Calculated properties

- CaMg2Au4In [R-3m]: DFT (r2SCAN) electrons per atom (filled shells, Au 5d) 9.8, band centre from the Fermi level (filled shells, Au 5d) -4.86 eV, electrons per atom (filled shells, In 5s) 1.5, band centre from the Fermi level (filled shells, In 5s) -5.86 eV, electrons per atom (filled shells, In 5p) 2.8, band centre from the Fermi level (filled shells, In 5p) -3.79 eV
- NaAg2YBr6 [R3]: r2SCAN+rVV10 energy above hull 18 meV/atom, cohesive energy 3.44 eV/atom, density 4.69 g/cm³